Simulation summary

compound & symmetry & functional & real part of the dielectric function at 633 nm & imaginary part of the dielectric constant at a wavelength of 633 nm \\
\hline
C2 Nb4 S1 Si1 & P$\bar{6}$m2 & r2SCAN & -5.0 & 19 \\
Ca2 Ge1 Mg2 Si1 & P$\bar{6}$m2 & r2SCAN & 13 & 45 \\
Ba1 In4 Sn2 & P4$_{2}$/mnm & r2SCAN & -20 & 27 \\
Al1 Au4 Mg1 Sc2 & R$\bar{3}$m & r2SCAN & -7.7 & 8.0 \\
Pd5AgBi & P4/mmm & r2SCAN & -8.4 & 19 \\
Ag5 La1 Y4 & P4/mmm & r2SCAN & -4.1 & 7.1 \\
As3 Bi1 La6 P2 & C2/m & r2SCAN+rVV10 & 7.9 & 8.2 \\
Pd1 Rh1 Te6 & R$\bar{3}$ & r2SCAN+rVV10 & -11 & 29 \\
As1 Cu1 S1 & R$\bar{3}$m & r2SCAN+rVV10 & 2.0 & 3.1 \\
IrTeSe & P3m1 & r2SCAN+rVV10 & 1.6 & 8.6 \\
Ag2 Sc3 Zn9 & Immm & r2SCAN & -11 & 19 \\
Ba2Zn6Si3 & P-62m & r2SCAN & 21 & 27 \\
Ga2 La1 Y1 & P4/mmm & r2SCAN & -3.5 & 30 \\
Au2 Ge3 La1 & I4/mmm & r2SCAN & 4.9 & 21 \\
Ga7 La3 Ni4 & C2/m & r2SCAN & -6.3 & 22 \\
Ru4 Zn1 Zr3 & R$\bar{3}$m & r2SCAN & 13 & 19 \\
Rh1 S6 Ti3 & R$\bar{3}$ & r2SCAN & 2.0 & 13 \\
BaLaAg2Sb2 & P-3m1 & r2SCAN+rVV10 & 15 & 19 \\
Cr4 Ir1 Mo1 & F$\bar{4}$3m & r2SCAN & -6.1 & 49 \\
Ag3 Au12 Sb1 & P4/mmm & r2SCAN & -14 & 7.4 \\
Mn1 Rh1 Ti2 & Fm$\bar{3}$m & r2SCAN & 16 & 38 \\
Cu2 P1 S4 & I$\bar{4}$2m & r2SCAN & 3.9 & 2.3 \\
Ge4 Sn2 Te7 & R$\bar{3}$m & r2SCAN+rVV10 & 19 & 50 \\
La1 P1 Pt1 & I4$_{1}$md & r2SCAN & 6.7 & 11 \\